Computed values

AgZnAuSiTe₄ (I-4), temperature: 300 / derived from AMSET without the carriers' screening of phonons (r2SCAN's bands fitted to HSE06's, with spin-orbit coupling), and from the phonons' Boltzmann equation (r2SCAN+rVV10) / peak n-type ZT at 300 K with the calculated lattice thermal conductivity 0.34